{"formula": "Y2CoAu", "sg": "P4/mmm", "xc": "DFT (r2SCAN)", "Fermi-level density of states g(EF) in the presence of SOC [per eV per atom]": 0.51}
{"formula": "NaYP2S6", "sg": "P-1", "xc": "DFT (r2SCAN)", "hole Fröhlich polaron binding energy [meV]": 87, "binding energy Eb of the Frohlich electron polaron [meV]": 67}
{"formula": "Sr2NiCuSb2", "sg": "P-6m2", "xc": "r²SCAN+rVV10", "Fermi-level density of states g(EF) in the presence of SOC [per eV per atom]": 0.49}
{"formula": "V3Ni4Pt", "sg": "I4/mmm", "xc": "DFT (r2SCAN)", "average QTAIM atomic volume of V [Å^3]": 9.8, "average QTAIM atomic volume of Ni [Å^3]": 12.2, "average QTAIM atomic volume of Pt [Å^3]": 17.6}
{"formula": "CaNiRu", "sg": "Imma", "xc": "DFT (r2SCAN)", "Vzz(Ca) [×10²¹ V/m²]": -1.34, "asymmetry parameter of the electric field gradient at Ca": 0.30, "absolute value of eQV_zz/h at the calcium nucleus [MHz]": 1.33, "highest nuclear quadrupole resonance frequency of calcium [MHz]": 0.282, "Vzz(Ni) [×10²¹ V/m²]": -4.23, "asymmetry parameter of the electric field gradient at Ni": 0.70}
{"formula": "CaRhN", "sg": "P4_2/mmc", "case": "Ga dopant on a Rh site, 1-in-8 replacement", "xc": "DFT (r2SCAN)", "density of states within about 0.4 eV of the Fermi energy [states/eV per atom]": 0.413}
{"formula": "ordered AlSb0.5P0.5", "sg": "I-42d", "xc": "DFT (r2SCAN)", "shear modulus μ [GPa]": 41, "E [GPa]": 103}
{"formula": "LiAu2F8", "sg": "C2/m", "xc": "r²SCAN+rVV10", "me* (16° from [101]) [m_0]": 2.2, "me* (18° from [10−1]) [m_0]": 7.2, "electron effective mass along the b axis [m_0]": 7.3}
{"formula": "Ca4AuGe3", "sg": "Pmm2", "xc": "DFT (r2SCAN)", "Fermi-level density of states g(EF) in the presence of SOC [per eV per atom]": 0.44}
{"formula": "LaMnNiSi2", "sg": "I-4m2", "xc": "DFT (r2SCAN)", "mean atomic spin moment of manganese including its induced spin density [μB]": 3.99}
{"formula": "AgIn3P2Se2", "sg": "P-4m2", "case": "electrons in the conduction band", "xc": "r²SCAN+SOC", "remark": "The undoped crystal's own electrons and holes change the coefficient by 10 μV/K or more up to 10¹⁸ per cm³ at 900 K, and the second set's often at heavier doping and lower temperature too. Those values hang on the gap, and on giving electrons and holes the same relaxation time. r2SCAN usually makes a gap too narrow. HSE06 gives these bands a gap of 0.92 eV", "(S²σ/τ)_max at T = 300 K [×10¹⁰ W/(m K² s)]": 0.98, "(S²σ/τ)_max at T = 600 K [×10¹⁰ W/(m K² s)]": 2.8, "(S²σ/τ)_max at T = 900 K [×10¹⁰ W/(m K² s)]": 5.1}
{"formula": "Ca5FeO6", "sg": "C2/m", "case": "at a temperature of 300 K", "xc": "r²SCAN+U", "phononic part of the thermal conductivity [W/m-K]": 6.4, "isotopically pure lattice thermal conductivity [W/m-K]": 6.4, "lattice contribution to the thermal conductivity with 100 nm grains [W/m-K]": 4.1, "lattice thermal diffusivity αL [mm²/s]": 2.4, "constant-volume volumetric heat capacity ρc_v [MJ/(m³ K)]": 2.65, "anharmonic linewidth/frequency (heat-capacity-weighted, %)": 3.0}